DFT results

When GeTe (space group P63mc) is calculated with HSE06, on the structure from r²SCAN+rVV10, the high-frequency dielectric constant (HSE06) is 7.62. As measured, GeTe (R3m) has an electronic permittivity of 37 (crystalline, degenerate p-type).

When LuZnF5 (space group C2/c) is calculated with HSE06, on the structure from PBE0, the high-frequency dielectric constant (HSE06) is 2.14.